Calculated properties

Cl6GaNaZn2 [C2/c, monoclinic] by r²SCAN+rVV10 -> splitting of the top two valence bands 0.07 eV
low-temperature argyrodite AsILi6S5 by r2SCAN (remark: signs depend on the cell's orientation) -> piezoelectric coefficient d11 -3.7 pC/N, piezoelectric coefficient d12 6.4 pC/N, piezoelectric coefficient d13 -1.6 pC/N, piezoelectric coefficient d15 -9.9 pC/N, piezoelectric coefficient d24 -8.4 pC/N, piezoelectric coefficient d26 13.1 pC/N
Hf6MnP2 [P-62m, hexagonal] by r2SCAN -> bulk resistivity times mean free path along the axis where the product is largest 60.7 ×10⁻¹⁶ Ω m²
Al2BiGa2P3 [P3m1, trigonal] by r2SCAN -> mass per unit volume 4.491 g/cc, average nearest-neighbor distance 2.410 Å, a 3.991 Å, c 13.28 Å, average Bi-site bond length (4 nearest neighbors) 2.645 Å
Mg3Nb6O11 [P-3m1] by r2SCAN -> shear modulus 95.2 GPa, Young's modulus E 246 GPa, Poisson's ratio (μ) 0.29, mass per unit volume 5.66 g/cc, bulk modulus 197 GPa, AU 0.09
AgCu2La [R-3m, rhombohedral] by r2SCAN -> real permittivity ε′ at 633 nm -4.9, imaginary relative permittivity (2nk) at 633 nm 11
cubic rubidium chloride (110) on a hexagonal BaAgSb(10-12) substrate, lattice match 2 by r²SCAN+rVV10 with HSE06 band edges -> valence band offset ΔEv (positive if lower in BaAgSb) -4.78 eV, conduction band offset ΔEc (positive if lower in BaAgSb) 1.16 eV
BaGa2Mg3 [Immm, orthorhombic] by r2SCAN -> interband part of Im ε(ω) at a photon energy of 0.5 eV 24, interband part of Im ε(ω) at a photon energy of 0.75 eV 19, interband part of Im ε(ω) at a photon energy of 1 eV 22, interband part of Im ε(ω) at a photon energy of 1.25 eV 24, interband part of Im ε(ω) at a photon energy of 1.5 eV 31, interband part of Im ε(ω) at a photon energy of 2 eV 32
AlGa2Pt2 [P-3m1, trigonal] by r²SCAN, from the Fermi surface -> direction-averaged plasma frequency 5.59 eV
C6H2NF5 [Cc, monoclinic] by r²SCAN+rVV10 -> formation energy -0.72 eV atom⁻¹
SrGdAgS3 [C2/m] by r2SCAN (remark: has imaginary modes) -> softest phonon mode frequency (negative if unstable) -12 cm-1, highest lattice vibrational frequency 303 cm-1, frequency of the uppermost LO branch as q → 0 300 cm-1
MgPdSrZn [R3m, rhombohedral], substitutional Ca on the Sr site (Ca_Sr), 1 in 13 by HSE06 -> ΔE_sub 0.06 eV
Mg14MnNiO16 [Pmmm, orthorhombic] by r²SCAN+U -> size of the Mn NMR quadrupolar coupling CQ 16.4 MHz, highest pure quadrupole resonance frequency of manganese 4.74 MHz
BaCe2O4 [Pnma] by r²SCAN+U -> nearest-neighbour bond length d(Ce–O) 2.34 Å, nearest-neighbour bond length d(Ba–O) 2.79 Å
Cl3CrRb [C2/c, monoclinic] by r²SCAN+U+rVV10 -> atomic volume 26.0 Å3/atom
AmK3O4 [P2/c, monoclinic] by r2SCAN -> atomic volume 17.6 Å3/atom